Simulation summary

- Ba4AgV3O12 (space group Im-3m): PBE+U unit-cell volume (Z = 2) 544.4 Å³, volume per atom 13.61 Å³